## PdCdCsBr$_6$ in C2
r2SCAN+rVV10 results
μ_Pd: 0.51 μB